Computed values

When PtSTe on PtS2 is calculated with r²SCAN+rVV10 with HSE06 band edges, the conduction band offset of PtSTe with respect to PtS$_2$ is 0.260 eV.
When GaTe on ZrS3 is calculated with r²SCAN+rVV10 with HSE06 band edges, the conduction band offset of GaTe with respect to ZrS$_3$ is 1.002 eV.
We ran r²SCAN+rVV10 with HSE06 band edges on a GeSe/WS$_2$ heterobilayer and found that its conduction band offset of GeSe with respect to WS$_2$ is 0.601 eV.
We ran r²SCAN+rVV10 with HSE06 band edges on Mo0.5W0.5S2 on WS2 and found that its conduction band offset of Mo$_{0.5}$W$_{0.5}$S$_2$ with respect to WS$_2$ is -0.221 eV.